[r2SCAN+U] orthorhombic AgNiPdO4 (Imma, No. 74): single-crystal elastic constant C44 = 50.4 GPa, single-crystal elastic constant C66 = 16.8 GPa